First-principles data

We ran rev-vdW-DF2 on CsRbNaScF6 in F-43m and found that its cell volume is 677.3 Å³ and its number of atoms in the cell is 40.

We ran r2SCAN on LiBa3NbO6 in R-3c and found that its volume of the conventional unit cell (hexagonal axes) is 1062 Å³ and its number of atoms in the cell is 66.

We ran SCAN+rVV10 on trigonal WTa3Se4Te4 in P3m1 and found that its volume of the unit cell is 286.6 Å³, its number of formula units Z is 1 and its volume per atom is 23.89 Å³.

When monoclinic Li2ThS3 in C2/m is calculated with r2SCAN, the unit-cell volume is 512.9 Å³ and the number of atoms in the cell is 24.